First-principles data

CsTl₂AcCl₆ (R3) by r2SCAN+rVV10 shifted to the HSE06 gap => energy at which direct absorption first reaches 1 per micrometre 5.32 eV, theoretical absorption edge offset above E_g 0.22 eV, energy at which direct absorption first reaches 10 per micrometre 5.39 eV, α_direct at λ = 589 nm 0.00 per μm, ideal solar cell efficiency η (thickness L = 0.5 μm, direct absorption) 0.0 %
K2NaBiF6 (P21/c) by r2SCAN shifted to the HSE06 gap + SOC => energy at which direct absorption first reaches 1 per micrometre 5.54 eV, theoretical absorption edge offset above E_g 0.04 eV, energy at which direct absorption first reaches 10 per micrometre 5.54 eV, α_direct at λ = 589 nm 0.00 per μm, ideal solar cell efficiency η (thickness L = 0.5 μm, direct absorption) 0.0 %
magnesium orthovanadate (R3̄m) by r2SCAN shifted to the HSE06 gap => energy at which direct absorption first reaches 1 per micrometre 5.16 eV, theoretical absorption edge offset above E_g 0.19 eV, energy at which direct absorption first reaches 10 per micrometre 5.30 eV, α_direct at λ = 589 nm 0.00 per μm, ideal solar cell efficiency η (thickness L = 0.5 μm, direct absorption) 0.0 %
Pb₂MgSnCl₈ (P2/m) by r2SCAN+rVV10 shifted to the HSE06 gap => energy at which direct absorption first reaches 1 per micrometre 4.06 eV, theoretical absorption edge offset above E_g 0.41 eV, energy at which direct absorption first reaches 10 per micrometre 4.13 eV, α_direct at λ = 589 nm 0.00 per μm, ideal solar cell efficiency η (thickness L = 0.5 μm, direct absorption) 0.0 %